Computed values

1. Tl2Po5 (C2/m): r2SCAN+rVV10 N_6s(E_F) of Tl in states/(eV·Tl atom) 0.053, N_6p(E_F) of Tl in states/(eV·Tl atom) 0.083, N_6p(E_F) of Po in states/(eV·Po atom) 0.48
2. Hf2FeCoRh2Al2 (P-4m2): r2SCAN N_5d(E_F) of Hf in states/(eV·Hf atom) 0.15, N_3d(E_F) of Fe in states/(eV·Fe atom) 0.13, N_3d(E_F) of Co in states/(eV·Co atom) 0.17, N_4d(E_F) of Rh in states/(eV·Rh atom) 0.15, N_3p(E_F) of Al in states/(eV·Al atom) 0.12
3. bcc Nb: r2SCAN N_4d(E_F) of Nb in states/(eV·Nb atom) 1.22
4. Hf3Ge (I-4): r2SCAN N_5d(E_F) of Hf in states/(eV·Hf atom) 0.89, N_4s(E_F) of Ge in states/(eV·Ge atom) 0.018, N_4p(E_F) of Ge in states/(eV·Ge atom) 0.15
5. CaCo2RhSi2 (Imma): r2SCAN N_3d(E_F) of Ca in states/(eV·Ca atom) 0.16, N_3d(E_F) of Co in states/(eV·Co atom) 0.76, N_4d(E_F) of Rh in states/(eV·Rh atom) 0.45, N_3p(E_F) of Si in states/(eV·Si atom) 0.21
6. Ca8Ir2Ag (Cm): r2SCAN N_3d(E_F) of Ca in states/(eV·Ca atom) 0.37, N_5d(E_F) of Ir in states/(eV·Ir atom) 0.19, N_4d(E_F) of Ag in states/(eV·Ag atom) 0.022
7. PdAu2 (R-3m): r2SCAN N_4d(E_F) of Pd in states/(eV·Pd atom) 0.70, N_5d(E_F) of Au in states/(eV·Au atom) 0.084
8. PdPtCuSb (F-43m): r2SCAN N_4d(E_F) of Pd in states/(eV·Pd atom) 0.28, N_5d(E_F) of Pt in states/(eV·Pt atom) 0.37, N_3d(E_F) of Cu in states/(eV·Cu atom) 0.13, N_5s(E_F) of Sb in states/(eV·Sb atom) 0.13, N_5p(E_F) of Sb in states/(eV·Sb atom) 0.42
9. Sc4ZrAu5 (Pmmm): r2SCAN N_3d(E_F) of Sc in states/(eV·Sc atom) 0.68, N_4d(E_F) of Zr in states/(eV·Zr atom) 0.97, N_5d(E_F) of Au in states/(eV·Au atom) 0.088
10. Au2GaSn (Pmmn): r2SCAN N_5d(E_F) of Au in states/(eV·Au atom) 0.077, N_4s(E_F) of Ga in states/(eV·Ga atom) 0.11, N_4p(E_F) of Ga in states/(eV·Ga atom) 0.30, N_5s(E_F) of Sn in states/(eV·Sn atom) 0.083, N_5p(E_F) of Sn in states/(eV·Sn atom) 0.40
11. Mg2Pd3Ag2 (R-3m): r2SCAN N_4d(E_F) of Pd in states/(eV·Pd atom) 0.16, N_4d(E_F) of Ag in states/(eV·Ag atom) 0.045
12. Th3P4-type Gd3S4: r2SCAN N_5d(E_F) of Gd in states/(eV·Gd atom) 1.12, N_4f(E_F) of Gd in states/(eV·Gd atom) 0.57, N_3p(E_F) of S in states/(eV·S atom) 0.094
13. LaZn6 (Pnma): r2SCAN N_5d(E_F) of La in states/(eV·La atom) 1.09, N_4f(E_F) of La in states/(eV·La atom) 0.12, N_3d(E_F) of Zn in states/(eV·Zn atom) 0.010
14. SrAg2In4 (Pnma): r2SCAN N_4d(E_F) of Sr in states/(eV·Sr atom) 0.31, N_4d(E_F) of Ag in states/(eV·Ag atom) 0.044, N_5s(E_F) of In in states/(eV·In atom) 0.073, N_5p(E_F) of In in states/(eV·In atom) 0.33
15. EuAl2Si2 (P-3m1): r2SCAN N_5d(E_F) of Eu in states/(eV·Eu atom) 0.20, N_4f(E_F) of Eu in states/(eV·Eu atom) 0.98, N_3p(E_F) of Al in states/(eV·Al atom) 0.063, N_3p(E_F) of Si in states/(eV·Si atom) 0.11
16. VCu3Zn2 (P4/mmm): r2SCAN N_3d(E_F) of V in states/(eV·V atom) 1.18, N_3d(E_F) of Cu in states/(eV·Cu atom) 0.12, N_3d(E_F) of Zn in states/(eV·Zn atom) 0.007